Simulation summary

Task: estimate the r²SCAN result for Y2GaAl (Fm-3m).
Answer: unit-cell volume 369.1 Å³, number of formula units Z 4 and volume per atom 23.07 Å³

Task: estimate the SevenNet-0 (machine-learned potential) result for BaPb3S4 (#123).
Answer: volume of the unit cell (8 atoms) 230.9 Å³

Task: estimate the GGA-PBEsol result for Cd3Zn2Se5 (#44).
Answer: unit cell volume 514.6 Å³ and number of formula units Z 2

Task: estimate the GGA-PBEsol result for Cu8Ga (#139).
Answer: volume of the conventional unit cell (Z = 2) 209.3 Å³